compound	symmetry	theory	remark	magnetic moment per atom [μB/atom]
PrPdCd$_{4}$	Cmcm	r2SCAN	4f moments left out	0.00